DFT results

r²SCAN+D3(BJ) run on PtTe [R3̄m], +1.6% biaxial strain parallel to (0001), zero out-of-plane strain finished: min. optical phonon freq. at Γ (imag. as negative) = 84.43 cm⁻¹